DFT results

## LaY3P4 (Pm-3m)
PET-OMAD-S (machine-learned potential) results
K0: 90 GPa

## In3NP2 (C222)
r2SCAN results
lowest zone-center optical phonon frequency (negative if imaginary): 65.41 cm^-1

## Ca2Ir2Si (C2/c)
r2SCAN results
CIELAB lightness L*: 71
CIELAB a*: -1
colour coordinate b*: -1
colour coordinate C* (CIELAB): 1

## Na2AgPuBr6 (P2_1/c)
r2SCAN+U results
mean atomic volume: 29.8 Å3/atom